Computed values

[r2SCAN] Cr2Fe [Cmcm] (remark: doubtful; another spin order may be lower): net magnetic moment = 2.27 μB per formula unit
[TPSS] SrBaHfVO₆ [F4̄3m] (remark: another spin order may be lower): magnetic moment per formula unit = 1.0 μB
[r2SCAN] CdZn3Se4 [P-43m]: total magnetic moment per formula unit = 0.00 μB
[rev-vdW-DF2] 1T-HfS2 [P-3m1]: total magnetic moment = 0.00 μB/formula unit
[HSE06] Mn₂VS₄ [C2/m]: total magnetic moment per formula unit = 11.00 μB
[r2SCAN] Fe6GaAl5 [Cmmm]: total spin moment = 0.00 μB per formula unit
[PBEsol] CuZn₅O₆ [P3m1] (remark: doubtful: the cell isn't fully relaxed): total spin moment per formula unit = 0.43 μB
[r2SCAN] SrCu₉Sn₄ [I4/mcm]: total magnetic moment = 0.00 μB/formula unit